Computed values

Q: What does r2SCAN + spin-orbit coupling give for Pb2Bi2Se5 [P-3m1] (remark: The undoped crystal's own electrons and holes change the coefficient by 10 μV/K or more up to 10¹⁸ per cm³ at 300 K, up to 10¹⁹ at 600 K and up to 10²⁰ at 900 K, and the second set's often at heavier doping and lower temperature too. Those values hang on the gap, and on giving electrons and holes the same relaxation time. r2SCAN usually makes a gap too narrow. HSE06 gives these bands a gap of 0.30 eV)?
A: The intrinsic electrical conductivity divided by the relaxation time at 300 K is 0.023 ×10¹⁸ per Ω m s, the intrinsic electrical conductivity divided by the relaxation time at 600 K is 0.43 ×10¹⁸ per Ω m s and the intrinsic electrical conductivity divided by the relaxation time at 900 K is 1.6 ×10¹⁸ per Ω m s.

Q: What does r2SCAN+rVV10 give for RbAmTe2 [R-3m]?
A: The site-projected magnetic moment of Am is 6.23 μ_B and the site-projected magnetic moment of Te is -0.18 μ_B.